Computed values

VIr₂Zn (No. 123), +2% biaxial strain in the (001) plane; r2SCAN; lowest ω_opt(Γ) (< 0 if imaginary): 84.62 1/cm
CoNi₃Cu₄ (No. 115); PBEsol; lowest ω_opt(Γ) (< 0 if imaginary): 140.7 1/cm
8H-ZnS, -2.4% biaxial strain in the (10-10) plane; HISS; lowest ω_opt(Γ) (< 0 if imaginary): 33.70 1/cm
BaSrMgAs₂ (No. 36); r2SCAN; lowest ω_opt(Γ) (< 0 if imaginary): 62.76 1/cm; average electronic part of the relative permittivity: 7.726; isotropically averaged refractive index n(λ → ∞): 2.780
TaWTiC₃ (No. 146); PBEsol; lowest ω_opt(Γ) (< 0 if imaginary): 140.7 1/cm
ZrRhPdAg (Pmmm); r2SCAN; lowest ω_opt(Γ) (< 0 if imaginary): 122.1 1/cm
Zr₂S (No. 164); HSE12s; lowest ω_opt(Γ) (< 0 if imaginary): 134.9 1/cm
Ta₂MoIr (No. 123); BEEF-vdW (remark: doubtful: differences from other cells or methods may come from unequal k-meshes, smearings or other settings); lowest ω_opt(Γ) (< 0 if imaginary): 105.5 1/cm
Rh₆ZnGaSn₄ (No. 191); HSE06; lowest ω_opt(Γ) (< 0 if imaginary): -92.70 1/cm
RaAuSeF (No. 129); PET-MAD-S 1.6 (machine-learned potential); lowest ω_opt(Γ) (< 0 if imaginary): -52.68 1/cm
Sn₂HfSiO₆ (No. 146); rVV10; lowest ω_opt(Γ) (< 0 if imaginary): 109.2 1/cm
Sc₂Co₃Ga (No. 166), +1% uniaxial strain along [1-100], other dimensions held; PBEsol; lowest ω_opt(Γ) (< 0 if imaginary): 92.72 1/cm